Simulation summary

Q: What does r2SCAN+SOC give for BaRh2Si9 [C2/c] (remark: The undoped crystal's own electrons and holes change the coefficient by 10 μV/K or more up to 10¹⁹ per cm³ at 300 K, up to 10²⁰ at 600 K and up to 10²⁰ at 900 K, and the second set's often at heavier doping and lower temperature too. Those values hang on the gap, and on giving electrons and holes the same relaxation time. HSE06 gives these bands a gap of 0.33 eV)?
A: The intrinsic Seebeck coefficient at 300 K is 139 μV K⁻¹, the intrinsic Seebeck coefficient at 600 K is 95 μV K⁻¹ and the intrinsic Seebeck coefficient at 900 K is 63 μV K⁻¹.

Task: estimate the r2SCAN+SOC result for orthorhombic Ta2NiSe5 (remark: The undoped crystal's own electrons and holes change the coefficient by 10 μV/K or more up to 10²⁰ per cm³ at 300 K, up to 10²¹ at 600 K and up to 10²¹ at 900 K, and the second set's often at heavier doping and lower temperature too. Those values, of which some even have their sign reversed, hang on the overlap, and on giving electrons and holes the same relaxation time. r2SCAN can close a real gap).
Answer: undoped thermopower at 300 K with ∇T along c 43 μV K⁻¹, undoped thermopower at 600 K with ∇T along c 78 μV K⁻¹ and undoped thermopower at 900 K with ∇T along c 95 μV K⁻¹

Task: estimate the r2SCAN+SOC result for RhSbAs [P2_1/c] (remark: The undoped crystal's own electrons and holes change the coefficient by 10 μV/K or more up to 10¹⁹ per cm³ at 600 K and up to 10²⁰ at 900 K, and the second set's often at heavier doping and lower temperature too. Those values hang on the gap, and on giving electrons and holes the same relaxation time. r2SCAN usually makes a gap too narrow. HSE06 gives these bands a gap of 0.59 eV).
Answer: intrinsic Seebeck coefficient at 300 K 57 μV K⁻¹, intrinsic Seebeck coefficient at 600 K 52 μV K⁻¹ and intrinsic Seebeck coefficient at 900 K 41 μV K⁻¹

Q: What does HSE06+SOC give for Cd2SnGeAs4 [I-4]?
A: The Seebeck tensor component Saa at 300 K without doping is -536 μV K⁻¹, the Seebeck tensor component Saa at 600 K without doping is -264 μV K⁻¹, the Seebeck tensor component Saa at 900 K without doping is -174 μV K⁻¹, the undoped thermopower at 300 K with ∇T along c is -436 μV K⁻¹, the undoped thermopower at 600 K with ∇T along c is -257 μV K⁻¹ and the undoped thermopower at 900 K with ∇T along c is -171 μV K⁻¹.

Q: What does HSE06+SOC give for Cu2ZnSiTe2Se2 [Fmm2]?
A: The intrinsic Seebeck coefficient at 600 K is -190 μV K⁻¹ and the intrinsic Seebeck coefficient at 900 K is -162 μV K⁻¹.

Q: What does r2SCAN+SOC give for CaIr2B2 [Fddd] (remark: The undoped crystal's own electrons and holes change the coefficient by 10 μV/K or more up to 10²¹ per cm³ at 300 K, up to 10²¹ at 600 K and up to 10²¹ at 900 K, and the second set's often at heavier doping and lower temperature too. Those values hang on the overlap, and on giving electrons and holes the same relaxation time. r2SCAN can close a real gap. HSE06 gives these bands no gap)?
A: The undoped thermopower at 300 K with ∇T along c is 37 μV K⁻¹, the undoped thermopower at 600 K with ∇T along c is 70 μV K⁻¹ and the undoped thermopower at 900 K with ∇T along c is 88 μV K⁻¹.

Task: estimate the r2SCAN+SOC result for WCoB [Pnma] (remark: The undoped crystal's own electrons and holes change the coefficient by 10 μV/K or more up to 10²¹ per cm³ at 300 K, up to 10²¹ at 600 K and up to 10²¹ at 900 K, and the second set's often at heavier doping and lower temperature too. Those values, of which some even have their sign reversed, hang on the overlap, and on giving electrons and holes the same relaxation time. r2SCAN can close a real gap. HSE06 gives these bands no gap).
Answer: intrinsic Seebeck coefficient at 300 K -5 μV K⁻¹, intrinsic Seebeck coefficient at 600 K -10 μV K⁻¹ and intrinsic Seebeck coefficient at 900 K -11 μV K⁻¹

Q: What does r2SCAN+SOC give for TlErSe2 [R-3m]?
A: The intrinsic Seebeck coefficient at 900 K is 360 μV K⁻¹.